Simulation summary

r2SCAN meta-GGA predicts that SrPt$_{2}$Al [R$\bar{3}$m, #166] has a Pt 5d PDOS per atom integrated over occupied states of 9.2, a centroid of the occupied Pt 5d PDOS (E$_{F}$ = 0) of -3.57 eV, an Al 3p PDOS per atom integrated over occupied states of 2.3 and a centroid of the occupied Al 3p PDOS (E$_{F}$ = 0) of -3.70 eV.
r2SCAN meta-GGA gives CdSbAsO$_{6}$ [P$\bar{3}$1c, #163] an As 4s PDOS per atom integrated over occupied states of 0.7, an As 4s-band center vs. VBM (occupied states) of -9.22 eV, an As 4p PDOS per atom integrated over occupied states of 1.1, an As 4p-band center vs. VBM (occupied states) of -4.99 eV, an O 2p PDOS per atom integrated over occupied states of 5.0 and an O 2p-band center vs. VBM (occupied states) of -2.28 eV.
r2SCAN+rVV10 predicts that LiTl$_{2}$AgTe$_{2}$ [Ibam, #72] has a Tl 6s PDOS per atom integrated over occupied states of 1.9, a Tl 6s-band center vs. VBM (occupied states) of -5.02 eV, a Tl 6p PDOS per atom integrated over occupied states of 1.1, an Ag 4d PDOS per atom integrated over occupied states of 9.9, an Ag 4d-band center vs. VBM (occupied states) of -4.04 eV and a Te 5s PDOS per atom integrated over occupied states of 1.8.
r2SCAN meta-GGA predicts that Ba$_{3}$Pd$_{2}$Ga$_{2}$ [Immm, #71] has a Ba 5p PDOS per atom integrated over occupied states of 6.0, a centroid of the occupied Ba 5p PDOS (E$_{F}$ = 0) of -14.04 eV, a Pd 4d PDOS per atom integrated over occupied states of 9.6, a centroid of the occupied Pd 4d PDOS (E$_{F}$ = 0) of -2.82 eV, a Ga 4s PDOS per atom integrated over occupied states of 1.4 and a centroid of the occupied Ga 4s PDOS (E$_{F}$ = 0) of -6.03 eV.
r2SCAN meta-GGA predicts that KPd$_{2}$F$_{5}$ [Pnma, #62] has a K 3p PDOS per atom integrated over occupied states of 6.0, a K 3p-band center vs. VBM (occupied states) of -12.44 eV, a Pd 4d PDOS per atom integrated over occupied states of 8.4, a Pd 4d-band center vs. VBM (occupied states) of -2.34 eV, a F 2p PDOS per atom integrated over occupied states of 5.6 and a F 2p-band center vs. VBM (occupied states) of -4.87 eV.
r2SCAN meta-GGA predicts that BaLa$_{2}$Cu$_{6}$ [P6/mmm, #191] has a Ba 5p PDOS per atom integrated over occupied states of 6.0, a centroid of the occupied Ba 5p PDOS (E$_{F}$ = 0) of -13.53 eV, a La 5d PDOS per atom integrated over occupied states of 2.4, a centroid of the occupied La 5d PDOS (E$_{F}$ = 0) of -2.23 eV, a La 4f PDOS per atom integrated over occupied states of 0.2 and a centroid of the occupied La 4f PDOS (E$_{F}$ = 0) of -1.95 eV.
r2SCAN meta-GGA gives BiPt$_{2}$O$_{4}$ [I4$_{1}$/a, #88] a Bi 6s PDOS per atom integrated over occupied states of 1.8, a centroid of the occupied Bi 6s PDOS (E$_{F}$ = 0) of -9.50 eV, a Bi 6p PDOS per atom integrated over occupied states of 1.3, a centroid of the occupied Bi 6p PDOS (E$_{F}$ = 0) of -5.07 eV, a Pt 5d PDOS per atom integrated over occupied states of 8.2 and a centroid of the occupied Pt 5d PDOS (E$_{F}$ = 0) of -3.22 eV.
r2SCAN meta-GGA predicts that Y$_{2}$GeO$_{5}$ (yttrium oxyorthogermanate) [C2/c, #15] has an Y 4d PDOS per atom integrated over occupied states of 1.1, an Y 4d-band center vs. VBM (occupied states) of -2.14 eV, a Ge 4s PDOS per atom integrated over occupied states of 0.5, a Ge 4s-band center vs. VBM (occupied states) of -6.39 eV, a Ge 4p PDOS per atom integrated over occupied states of 1.0 and a Ge 4p-band center vs. VBM (occupied states) of -3.63 eV.